First-principles data

Calculations on a dilute Nb dopant in tetragonal TaSiAs [#129] with r2SCAN meta-GGA (remark: it replaces Ta) yield a dissolution energy at saturation of 0.00 eV and a ΔV of 0.2 Å³ per solute atom. Calculations on a dilute Cu dopant in rock-salt zirconium(III) nitride with r2SCAN meta-GGA (remark: it replaces Zr) yield a dissolution energy at saturation of 1.37 eV. With r2SCAN meta-GGA, we obtain for the dilute O_B defect in α-tungsten monoboride a dissolution energy at saturation of 4.05 eV and a ΔV of 3.1 Å³ per solute atom. Calculations on a dilute Al dopant in orthorhombic NiPd2Te2 [#72] with r2SCAN meta-GGA (remark: it replaces Te) yield a dissolution energy at saturation of 0.96 eV and a ΔV of -8.0 Å³ per solute atom.